First-principles data

At the HSE06 hybrid DFT level, N on O's site in amorphous Al2O3 (remark: this method failed its lab check; a learned potential made the glass) shows a SD of the (+1/0) level above E_V over sites of 0.61 eV and a SD of the (0/-1) level above E_V over sites of 0.41 eV. According to r2SCAN+rVV10, Ba12Pd5Cu (space group C2/m) has a net magnetization of 0.00 μB per atom. At the r2SCAN meta-GGA level, SrScIrO6 (space group P312) shows a site-projected magnetic moment of Ir of 0.79 Bohr magnetons and a site-projected magnetic moment of O of 0.11 Bohr magnetons. At the r2SCAN+U level, LiNpVO6 (space group P-1) shows a theoretical E_g^dir of 2.05 eV and a theoretical energy gap including spin-orbit interaction of 1.72 eV. According to r2SCAN meta-GGA, Sc4MgO (space group C2/c) has a nearest-neighbour bond length d(Sc–O) of 2.22 Å and a nearest-neighbour bond length d(Sc–Mg) of 3.20 Å. According to r2SCAN meta-GGA, Ti2Nb5Mo4 (space group C2/m) has an unscreened plasma frequency of 5.34 eV, a Fermi velocity v_F (rms) of 4.11 ×10⁵ m/s, a product of electrical resistivity ρ and carrier mean free path λ of 7.62 ×10⁻¹⁶ Ω m², a minimum plasma frequency of 4.60 eV, an ω_p,max of 6.34 eV and a resistivity scaling figure of merit ρλ for the best axis of 5.39 ×10⁻¹⁶ Ω m². At the WC level, a neutral O vacancy (next to 2 Hf and 1 Nb) in HfNbO4 (space group P-421m) (24-atom cell) shows a mean density of states in a window of roughly ±0.4 eV centred on E_F of 0.416 states/eV per atom. At the DFT-LDA level, Br substituting for S (site 8 of 8) in HfZr2TiS8 (space group P1) (1 in 16) (remark: doubtful: it includes the strain energy of another functional's geometry) shows a ΔE_sub of -0.22 eV.